W3Si4 (I4/mmm), (103) surface by r2SCAN -> workfunction 4.98 eV
B2 ScCd (Pm-3m), (111) surface, ending in half a plane of Cd over Sc by r2SCAN -> workfunction 3.43 eV
Zr₅Si₃N(0001) surface (P6₃/mcm), outermost layer Zr₂N, subsurface Zr₃Si₃ by r2SCAN -> workfunction 2.56 eV
Na14LiBa14N6 (Fm-3m), (100) surface, ending in 4 Na over Ba, 4 Na and 4 Na by r2SCAN -> workfunction 2.57 eV
L12 Pt₃Mn(311) surface (Pm3̄m), 7.0 Å thick film by r2SCAN -> workfunction 5.00 eV
Mn4ScN5 (R-3m), (10-17) surface by r2SCAN -> workfunction 3.70 eV
AuMn(110) surface (P4/mmm) by r2SCAN -> workfunction 4.60 eV
HfRhNiSn (F-43m), (110) surface, 6.7 Å film by r2SCAN -> workfunction 4.10 eV
Sc3RhGa3Si2 (P-62m), (10-10) surface, 11.3 Å film by HSE06 -> workfunction 3.52 eV
La6Ge2Te3Se (C2/m), (001) surface, ending in La over Te, La and Ge by r²SCAN+rVV10 -> workfunction 2.93 eV
Ni₅La₁₂Ca₃N₁₅(103) surface (P2) by r2SCAN -> workfunction 2.34 eV
Mn₃B₄(001) surface (Immm), outermost layer Mn, subsurface B by r2SCAN -> workfunction 3.42 eV